When monoclinic Ti6CN (C2, monoclinic) is calculated with DFT-r2SCAN, the unit cell volume is 226.7 Å³, the number of atoms in the cell is 16 and the volume per atom is 14.17 Å³.